With DFT (r2SCAN), we obtain for Ge2 Ir1 Mg2 [P4/mbm] an EFG Vzz (Mg) of -0.27 ×10²¹ V/m², a magnitude of the Mg quadrupole coupling constant of 1.32 MHz, a position of the highest-frequency peak in the magnesium NQR spectrum of 0.392 MHz, an EFG Vzz (Ge) of -8.94 ×10²¹ V/m² and an EFG asymmetry parameter η at the Ge site of 0.70. Calculations on Ac2 O2 S1 [P-3m1] with hybrid DFT (HSE06) yield a calculated direct band gap of 4.23 eV, a calculated band gap with SOC of 4.01 eV and a calculated direct gap Eg,dir with spin-orbit coupling included of 4.15 eV. With PET-OMat-S (machine-learned potential), we obtain for Bi1 Ca1 [P6₃/mmc] a wavenumber of the lowest-lying optical phonon at the Brillouin zone centre (negative if imaginary) of 59.18 cm-1. With DFT (r2SCAN), we obtain for N1 S3 Te4 Y8 [R-3m] an interband imaginary permittivity ε″ at 3 eV of 5.7 and an interband imaginary permittivity ε″ at 5 eV of 7.6. Calculations on Ca4 Cu5 O10 [Cmme] with DFT (r2SCAN) yield a formation energy relative to the convex hull of 5 meV per atom, a cohesive energy Ec of 4.78 eV atom⁻¹ and a ρ of 4.57 g/cc. With HSEsol, we obtain for Al2 Ga1 P2 Sb1 [Imm2] a calculated minimum direct band gap of 1.395 eV. Calculations on the (103) surface of YZr2N3 [Immm] with DFT (r2SCAN) yield a work function of 1.81 eV. With DFT (r2SCAN), we obtain for cobalt-hafnium-silicon glass (70 at.% Co, 15 at.% Hf and 15 at.% Si) (remark: a learned potential made the glass) a vibrational specific heat (harmonic, T = 100 K) of 0.189 kJ/(kg K), a vibrational specific heat (harmonic, T = 150 K) of 0.252 kJ/(kg K), a vibrational specific heat (harmonic, T = 200 K) of 0.285 kJ/(kg K), a vibrational specific heat (harmonic, T = 250 K) of 0.304 kJ/(kg K), a vibrational specific heat (harmonic, T = 300 K) of 0.316 kJ/(kg K) and a vibrational specific heat (harmonic, T = 400 K) of 0.328 kJ/(kg K). Calculations on Cl2 O1 Si1 [P-1] with r2SCAN+rVV10 yield a nearest-neighbour Si–O distance of 1.60 Å and a nearest-neighbour Si–Cl distance of 2.01 Å. Calculations on Cu1 Ge3 Ti4 [I4/mcm] with DFT (r2SCAN) yield a volume of 15.2 A^3/atom. Calculations on cubic zirconium carbide (100) deposited on cubic lithium antimonide (111) with r2SCAN+rVV10 (remark: this method failed a lab check: work of separation) yield an ideal work of separation of 1.09 J/m^2. With DFT (r2SCAN), we obtain for BaPbGa4O8 [Imm2] an average atomic basin volume of barium from Bader analysis of 25.9 Å³, an average atomic basin volume of lead from Bader analysis of 20.8 Å³, an average atomic basin volume of gallium from Bader analysis of 8.9 Å³ and an average atomic basin volume of oxygen from Bader analysis of 15.7 Å³. Calculations on Ru2 V1 Zn1 [P4/mmm] (-1% uniaxial strain along [110]) with PET-MAD-S 1.6 (machine-learned potential) yield a volume of 13.3 A^3/atom. Calculations on Cr1 Ge1 Ir1 Mn1 [F-43m] with DFT (r2SCAN) yield a real part of the dielectric function at 633 nm of 12 and an imaginary permittivity ε″ at 633 nm of 19. With r2SCAN with HSE06 band edges, we obtain for an O-site vacancy in Cs1 Na1 O3 Ti1 [Cmcm] (site 8e at 0.29 0 0) (remark: further charges may be stable) a PL band width W(300 K) for hole capture by the +1 state of 0.71 eV. Calculations on La1 Mo1 N2 O1 [P2₁/c] with DFT (r2SCAN) yield a single-crystal elastic constant C11 of 317 GPa, a single-crystal elastic constant C12 of 168 GPa, a single-crystal elastic constant C13 of 134 GPa, a single-crystal elastic constant C22 of 365 GPa, a single-crystal elastic constant C23 of 138 GPa and a single-crystal elastic constant C33 of 299 GPa. With DFT (r2SCAN), we obtain for Fe1 K2 O3 [C2/c] an avg. spin mag. moment per Fe (own + induced) of 3.86 Bohr magnetons. With DFT (r2SCAN), we obtain for a vacancy of Ga next to interstitial H in β-Ga2O3 [C2/m] (remark: v_Ga–H_i can rearrange into a lower defect; the host may rearrange around v_Ga(-2); v_Ga can rearrange into a lower defect) a binding energy (positive = bound) for V_{Ga}⁻² + Hᵢ⁺¹ ⇌ (V_{Ga}–Hᵢ)⁻¹ of 2.38 eV. Calculations on Mo2O5 [Pnna] with r2SCAN+U yield a ρ of 3.30 g/cc. With hybrid DFT (HSE06), we obtain for the (110) surface of MoRu2Ni2 [I4mm] (5.5 Å film) a calculated band gap Eg of 0.00 eV. Calculations on Ba1 Pt1 Si1(110) surface [P2₁3] (outermost layer Ba, subsurface Ba1 Pt1 Si1) with DFT (r2SCAN) yield a work function of 2.09 eV. With hybrid DFT (HSE06), we obtain for holes trapped by the film itself in amorphous Nb₂O₅ (mean over sites) (remark: this method missed its lab check; a learned potential made the glass) an E_vert(+1→0) referenced to the valence band maximum of 2.86 eV and an Ec − E_vert(+1→0) of 1.45 eV. With DFT (r2SCAN), we obtain for As1 Ge1 Ir2 La1 [P4/nmm] a bulk modulus of 162 GPa. Calculations on Al1 Fe3 Sc2(10-10) surface [P6₃/mmc] with DFT (r2SCAN) yield a work function of 3.61 eV.